DFT results

When hexagonal W2Co3Si [P63/mmc] is calculated with r²SCAN, the unit-cell volume is 141.8 Å³ and the number of atoms in the cell is 12.
We ran LDA on Ir2CuZn [C2/m] and found that its unit-cell volume (8 atoms) is 103.8 Å³.
We ran PBEsol on rhombohedral LaYB6C6 [R3m] and found that its unit-cell volume (hexagonal axes) is 406.2 Å³, its number of atoms in the cell is 42 and its volume per atom is 9.672 Å³.
We ran PBEsol on tetragonal MgLaLuS4 [I4mm] and found that its unit-cell volume is 300.5 Å³, its number of atoms in the cell is 14 and its volume per atom is 21.46 Å³.